MgZn3S4 in Pm by r2SCAN -> Mg-projected mean phonon frequency 272 1/cm, Zn-projected mean phonon frequency 147 1/cm, S-projected mean phonon frequency 265 1/cm
(NH4)2Cu(PO3F)2·2H2O in C2/m by r2SCAN+rVV10 -> effective mass of electrons 25.00 m0
Fe7(HPO4)4(PO4)2 in P-1 by r2SCAN+U -> incompressibility 97 GPa
Ga4SbAs3 in P-43m by r2SCAN+rVV10 and r2SCAN (remark: signs depend on the cell's orientation) -> piezoelectric coefficient e14 0.24 C/m²
LaZn5Al7 in Imm2 by r2SCAN -> ρλ along the worst axis 12.6 ×10⁻¹⁶ Ω m²
Cr6SnGe in P-6m2, 1 + 1 superlattice by SCAN -> calculated VBM–CBM gap 0.00 eV
Sr2AgSi2 in C2/m by r2SCAN -> elastic stiffness C46 -6.4 GPa
SrYCuSe2S in Cmcm by r2SCAN -> ion-clamped dielectric constant 6.61, ε_ionic 8.03, optical refractive index 2.57, birefringence δ 0.149, sub-gap reflectivity R 0.194, clamped-ion polarisability 21.7 Å³ per formula unit